* orthorhombic Y₃InAl (Cmcm, orthorhombic): DFT (r2SCAN) modulus of elasticity in shear 34.1 GPa, modulus of elasticity in tension 85.5 GPa, Poisson ratio 0.25, ρ_calc 5.07 g/cm^3, bulk modulus 57.1 GPa, AU 1.7
* cubic HgAl₂Se₄ (Fd3̄m, cubic): DFT (r2SCAN) modulus of elasticity in shear 27.3 GPa, modulus of elasticity in tension 72.6 GPa, Poisson ratio 0.33, ρ_calc 5.87 g/cm^3, bulk modulus 70.7 GPa, AU 2.4 [experiment: density = 6.06 g/cm³ (spinel, metastable high-pressure phase, X-ray density); HgAl2Se4 (defect chalcopyrite, I-4): bulk modulus = 66 GPa]
* BaSrMgIn (F-43m): DFT (r2SCAN) modulus of elasticity in shear 14.2 GPa, modulus of elasticity in tension 35.4 GPa, Poisson ratio 0.25, ρ_calc 4.06 g/cm^3, bulk modulus 23.2 GPa, AU 2.6
* Sm2(SeO3)3 (P-1): DFT (r2SCAN) modulus of elasticity in shear 26.2 GPa, modulus of elasticity in tension 65.2 GPa, Poisson ratio 0.24, ρ_calc 5.34 g/cm^3, bulk modulus 37.6 GPa, AU 2.1